r2SCAN meta-GGA run on CaRuSn2 (Cmcm) finished: main component V_zz of the EFG tensor at Ca = -2.98 ×10²¹ V/m², calcium electric field gradient (EFG) asymmetry parameter = 0.83, unsigned quadrupole coupling constant (QCC) of Ca = 2.94 MHz, highest ν_NQR(Ca) = 0.583 MHz, main component V_zz of the EFG tensor at Ru = -1.95 ×10²¹ V/m², ruthenium electric field gradient (EFG) asymmetry parameter = 0.32
r2SCAN+rVV10 run on ordered ZrSe1.5S1.5 (Pm) finished: hydrostatic pressure coefficient of the energy gap = -49.6 meV/GPa, calculated bandgap volume deformation potential α_V = 1.64 eV, calculated hydrostatic deformation potential of the lowest direct gap (dE/d ln V) = 1.10 eV, bulk modulus −V(∂P/∂V) = 33.1 GPa
DFT (PBEsol) run on ordered Ta0.6Nb0.4 (R-3m) finished: lowest ω_opt(Γ) (< 0 if imaginary) = 108.5 cm^-1
r2SCAN+DMFT on the frontier bands at 600 K run on cubic perovskite SrVO3 finished: instantaneous on-site magnetic moment along a single axis from dynamical mean-field theory applied to the frontier bands = 1.01 Bohr magnetons
r2SCAN meta-GGA run on Sr2ZnS3 (Pnma) finished: K_0 = 52 GPa
r2SCAN meta-GGA run on AgF3 (Im-3) finished: K_0 = 19 GPa
SCAN run on MgMoS4 (P2/c) finished: calculated electronic band gap = 0.00 eV
r2SCAN+rVV10 run on amorphous Zn42Ga30Sn28 oxide (remark: a learned potential made the glass; this method failed its lab check; its conductivities tend to be low) finished: AF thermal conductivity at 100 K = 0.445 W/(m K), AF thermal conductivity at 150 K = 0.586 W/(m K), AF thermal conductivity at 200 K = 0.681 W/(m K), AF thermal conductivity at 250 K = 0.747 W/(m K), AF thermal conductivity at 400 K = 0.848 W/(m K), AF thermal conductivity at 500 K = 0.879 W/(m K)
r2SCAN+rVV10 with HSE06 band edges run on trigonal Nd2O2S(01-11) on a cubic ZnSe(110) substrate, coincidence cell 2 (remark: 4f levels left out) finished: valence band offset (Nd2O2S relative to ZnSe) = -0.844 eV, conduction band offset (Nd2O2S relative to ZnSe) = 0.706 eV
r2SCAN+rVV10 with HSE06 band edges run on tetragonal AgAlSe2(110) on a tetragonal CdGeAs2(110) substrate (remark: not checked against measurements) finished: valence band offset (AgAlSe2 relative to CdGeAs2) = -1.09 eV, conduction band offset (AgAlSe2 relative to CdGeAs2) = 0.77 eV
r2SCAN meta-GGA run on Sr(OH)2 (Pnma) finished: optical permittivity ε_opt = 2.63, lattice contribution to the static dielectric constant = 6.43, index of refraction (n) = 1.62, optical birefringence = 0.027, normal-incidence reflectance below the band gap = 0.056, electronic contribution to the polarizability = 4.90 Å³ per formula unit; vs experimental value: refractive index 1.599 (at 589 nm, middle principal value)
r2SCAN+rVV10 with HSE06 band edges run on cubic ZnAl2O4(110) on a cubic GaN(110) substrate finished: valence band offset (ZnAl2O4 relative to GaN) = -1.51 eV, conduction band offset (ZnAl2O4 relative to GaN) = 1.52 eV
HSE06 hybrid DFT run on Na2BaMg(PO4)2 (P-3) finished: calculated smallest direct gap = 7.37 eV, calculated E_g^SOC = 7.09 eV
r2SCAN meta-GGA run on Zr2Pt3Si4 (Cmce) finished: optical reflectivity R at 450 nm = 46 %, optical reflectivity R at 550 nm = 49 %, optical reflectivity R at 633 nm = 53 %, optical reflectivity R at 650 nm = 53 %
r2SCAN meta-GGA run on δ-TaN (Fm-3m) finished: K_0 = 354 GPa; vs experimental value: TaN (phase not stated): bulk modulus 288 GPa
r2SCAN+U+rVV10 run on TlAg2MoBr8 (P-1) finished: hole effective mass at 2° from the c axis = 1.6 mₑ, effective hole mass 23° away from the [110] direction = 4.4 mₑ, effective hole mass 19° away from the [1−10] direction = 5.2 mₑ
HSE06 hybrid DFT run on CeBr2Cl (P21/m) finished: calculated electronic band gap = 4.45 eV
r2SCAN meta-GGA run on SrS3 (P-421m) finished: m_h (∥ ab) = 2.2 mₑ, effective hole mass along the crystallographic c axis = 2.8 mₑ
r2SCAN meta-GGA run on La2Ni3Si (P63/mmc) finished: shortest Ni–Si distance = 2.50 Å, shortest La–Ni distance = 2.97 Å
r2SCAN+rVV10 run on C24H28B2N16O2Sr (P-1) finished: 45 component of the elastic stiffness tensor in Voigt notation = -2.2 GPa, 46 component of the elastic stiffness tensor in Voigt notation = -1.3 GPa, 56 component of the elastic stiffness tensor in Voigt notation = -4.2 GPa
TASK run on KLiZnTe2 (C2/m) finished: calculated minimum direct band gap = 2.993 eV
r2SCAN meta-GGA run on Ac2NHTe (I-4m2) finished: electron DOS mass m_de = 0.60 mₑ, effective density of states in the conduction band at 300 K = 1.2e+19 cm^-3, energy of the next conduction band above the lowest one = 1.66 eV, hole mass = 1.1 mₑ, valence band DOS mass = 2.5 mₑ, N_v at 300 K = 1e+20 cm^-3
r2SCAN+rVV10 run on La3SnO (C2/m) finished: average QTAIM charge of La = 1.14 e, average QTAIM charge of Sn = -1.97 e, average QTAIM charge of O = -1.44 e
r2SCAN meta-GGA run on La4Ag3In (R-3m) (remark: metallic, and in good metals electrons carry most of the heat) finished: B/G = 3.54, longitudinal sound velocity = 3.18 km/s, shear-wave speed c_s = 1.44 km/s, mean acoustic wave velocity = 1.62 km/s, Debye temperature θ_D = 158 K, minimum phonon thermal conductivity = 0.36 W/(m K)